At the r²SCAN level, Na6Si2S7 [C2/c] shows a Si–S nearest-neighbor distance of 2.10 Å and a Na–S nearest-neighbor distance of 2.70 Å.
According to r²SCAN, MgPt5P [P4/mmm] (remark: metallic, and in good metals electrons carry most of the heat) has a Wiedemann–Franz estimate of κe at T = 300 K of 49 W m⁻¹ K⁻¹, a Pugh's ratio B/G of 2.67, a longitudinal sound velocity of 4.51 km/s, a transverse wave speed cT of 2.26 km/s, an average elastic wave velocity vm of 2.53 km/s, a ΘD of 304 K and a minimum lattice thermal conductivity κ_min of 0.82 W m⁻¹ K⁻¹.
According to r²SCAN, half-Heusler GdNiBi has a magnitude of the Gd spin magnetic moment with spin-orbit coupling of 7.03 μB.
According to r²SCAN, Y2Co5Si4 [Fmmm] has a density of states at the Fermi energy of 0.53 per eV per atom.
At the r²SCAN level, LaCu3In2 [Cmmm] shows an avg. Bader charge (La) of 1.44 e, an avg. Bader charge (Cu) of -0.35 e and an avg. Bader charge (In) of -0.19 e.
At the r²SCAN level, the (100) face of Mn2Al2Si [P4/nmm] shows a work function Φ of 4.62 eV.
According to r2SCAN with HSE06 band edges, Mn_{Ga} in ordered GaAs0.25P0.75 [P-43m] has a zero-phonon energy for electron capture at a centre of charge 0 of 1.57 eV, a lattice relaxation energy for electron capture by the 0 charge state of 0.17 eV, a ⟨ħω⟩ (e⁻ capture, initial q = 0) of 30 meV and a PL band maximum ħω_max for radiative capture of a CBM electron in charge state 0 of 1.39 eV.
At the r2SCAN+rVV10 level, C15H17N3O2 [P21] shows a ΔE_hull of 201 meV/atom, a cohesive energy of 4.87 eV atom⁻¹ and a crystallographic density Dx of 1.44 g/cm3.
At the r2SCAN shifted to the HSE06 gap level, KSn [I41/acd] shows a theoretical absorption edge offset above Eg of 0.28 eV, a threshold energy for direct absorption of 10 per micrometer of 1.74 eV, a linear absorption coefficient (direct transitions, 589 nm) of 52 per μm and an ideal solar conversion efficiency of a 0.5 micron thick PV cell without phonon-assisted absorption of 25.7 %.
According to r²SCAN, YPd5Al2 [I4/mmm] has a rigidity modulus of 63.8 GPa, an E of 167 GPa, a Poisson's ratio ν of 0.31, a crystallographic density Dx of 8.92 g/cm3, a B of 148 GPa and a universal anisotropy of 0.18.
According to r²SCAN, Sc2Si2Se [P-6m2] has an E_f of -1.02 eV atom⁻¹.
According to PET-OMAD-S (machine-learned potential), BaCaAuGa [R3m] has a lowest zone-center optical phonon frequency (negative if imaginary) of 58.17 1/cm.
At the r²SCAN level, the (110) face of CsCl-type NiGa (outermost layer NiGa, subsurface NiGa) shows an isotropic surface stress f (tensile positive) of 4.2 N/m.
At the r²SCAN level, Hf3Pt3Zn2 [P63/mcm] shows a Vzz at the Zn nucleus of 0.31 ×10²¹ V/m² and a η of the EFG at Zn of 0.00.
At the r2SCAN+rVV10 level, the (110) surface of Be2PoTe [I-42d] shows a surface energy σ of 0.53 J/m2.
According to r²SCAN, CuAg8 [C2/m] has a bare Drude plasma energy of 8.81 eV, a lowest principal unscreened plasma frequency of 8.75 eV, a localised surface plasmon Q factor (−ε1/ε2) for 633 nm light of 13, a solar absorptivity of the opaque material of 10 %, a luminous transmittance of a 10 nm thick film of 59 % and a spectral extent of optical hyperbolicity of 0.00 eV.
At the DFT-LDA level, K2Sn2PSb [P3m1] (lattice parameters set to Rb2Sn2PSb values) (remark: without LO-TO splitting) shows an ω_max(Γ) of 272 1/cm.
According to r²SCAN, AgScCr2O8 [I-4m2] has an n-type DOS effective mass of 1.4 m_0, a conduction-band effective DOS at 300 K of 4.2e+19 cm⁻³, a ΔE to next CB of 0.21 eV, a mh of 2.8 m_0, a valence-band density-of-states effective mass of 2.5 m_0 and an effective density of states in the valence band at 300 K of 9.9e+19 cm⁻³.
According to SevenNet-l3i5 (machine-learned potential), the (100) face of Cu2SiTe3 [Imm2] (film 8.4 angstroms in thickness) has a surface energy σ of 0.18 J/m2.
According to r2SCAN+U+rVV10, KCuFeBr5 [P1] has an E_f of -0.93 eV atom⁻¹.
According to r²SCAN, the (310) surface of Pd4Cu3 [C2/m] has a surface energy σ of 1.66 J/m2.
At the r²SCAN level, the (001) face of Ba6Mg7F26 [Immm] (outermost layer Mg, subsurface 4 F and 3 Ba, from the bulk band edges) shows a surface electron affinity χ of 0.21 eV.
At the r2SCAN+U level, GeVO4 [I-4] shows a Pugh's ratio B/G of 1.56, a longitudinal sound velocity of 3.46 km/s, a transverse wave speed cT of 2.04 km/s, an average elastic wave velocity vm of 2.26 km/s, a ΘD of 257 K and a minimum lattice thermal conductivity κ_min of 0.61 W m⁻¹ K⁻¹.
At the r2SCAN+rVV10 level, C7H12AgNO3S [C2] shows a Vzz at the S nucleus of -19.9 ×10²¹ V/m², a η of the EFG at S of 0.75, an absolute value of the nuclear quadrupole coupling constant of sulfur of 33.4 MHz and a highest ν_NQR(S) of 18.2 MHz.
According to GGA-PBEsol, Ta2VGeSi5 [C2] (remark: without LO-TO splitting) has an ω_max(Γ) of 404 1/cm.
According to PET-MAD-S 1.6 (machine-learned potential), KAg3HfTe4 [P-43m] has an arithmetic mean of the Voigt and Reuss shear moduli of 1.28 GPa, a Young's modulus (Voigt–Reuss–Hill average) of 3.78 GPa, a c11 of 31.93 GPa, a c12 of 24.02 GPa, a c44 of 0.45 GPa and a Poisson's ratio (Hill) of 0.476.
According to r2SCAN+rVV10 with HSE06 band edges, a NdN(100)/GaAs(100) junction (remark: 4f levels left out) has a ΔEv (NdN relative to GaAs) of -0.526 eV and a ΔEc (NdN relative to GaAs) of -1.34 eV.
According to r2SCAN+rVV10, C14H24N2O16S2 [P-1] has a ΔE_hull of 138 meV/atom, a cohesive energy of 4.57 eV atom⁻¹ and a crystallographic density Dx of 1.73 g/cm3.
According to r2SCAN+rVV10, C4H6O7Sr [P21] has an upper limit of the phonon spectrum of 3764 1/cm, a highest zone-center longitudinal optical phonon frequency of 3764 1/cm, an arithmetic mean of the phonon frequencies of 969 1/cm, an equivalent Debye temperature for the first phonon frequency moment of 1860 K, a largest gap in the vibrational density of states (VDOS) of 1357 1/cm and a vibrational zero-point energy of 180.3 meV/atom.
According to r²SCAN, a dilute As impurity in ordered TiGe0.25Si1.75 [P-1] (remark: it replaces Ge) has a solution energy E_sol at solute saturation of 0.76 eV and a relaxation volume ΔV_rel of 0.4 Å³ per solute atom.
According to PET-OMAD-S (machine-learned potential), CaAg2Se2 [P-3m1] has a lowest zone-center optical phonon frequency (negative if imaginary) of 61.22 1/cm.
According to r2SCAN+U, Ac2CoFeO6 [P4/mmm] has a Co 3d orbital occupancy per atom of 7.1, a band center ε_3d − E_VBM of occupied Co states of -2.66 eV, a Fe 3d orbital occupancy per atom of 5.6, a band center ε_3d − E_VBM of occupied Fe states of -5.76 eV, an Ac 6d orbital occupancy per atom of 1.0 and a band center ε_6d − E_VBM of occupied Ac states of -3.07 eV.